HfZr4Zn5 intermetallic (P4/mmm, no. 123) by PET-OMat-S (machine-learned potential) → wavenumber of the lowest-lying optical phonon at the Brillouin zone centre (negative if imaginary) 53.92 1/cm
hafnium titanium tin oxide HfTiSnO6 (P312, no. 149), under 4.5 GPa by PBEsol → wavenumber of the lowest-lying optical phonon at the Brillouin zone centre (negative if imaginary) 63.05 1/cm, average high-frequency dielectric constant 5.579, static refractive index n(0) averaged over directions 2.362, extraordinary minus ordinary refractive index -0.226
Au2PdZn intermetallic (P4/mmm, no. 123) by LDA → wavenumber of the lowest-lying optical phonon at the Brillouin zone centre (negative if imaginary) 89.52 1/cm
K2SnH6 (P-3m1) by r2SCAN → wavenumber of the lowest-lying optical phonon at the Brillouin zone centre (negative if imaginary) 97.70 1/cm